Mg2Rh (I4/mcm, tetragonal); r²SCAN; density: 4.559 g/cm³; mean distance to the nearest neighbour: 2.667 Å; lattice constant a: 6.137 Å; lattice constant c: 5.860 Å; mean distance from the Rh site to its 10 nearest neighbours: 2.719 Å
AuHf (P4/nmm, tetragonal); GGA-PBEsol; density: 16.64 g/cm³; mean distance to the nearest neighbour: 2.822 Å; lattice constant a: 3.461 Å; lattice constant c: 6.258 Å; mean distance from the Au site to its 14 nearest neighbours: 3.077 Å [measured: a = 3.46 Å (TiCu type (B11))]